With r²SCAN, we obtain for Mn₂N (No. 141) a shear modulus of 75 GPa and a Young's modulus of 178 GPa.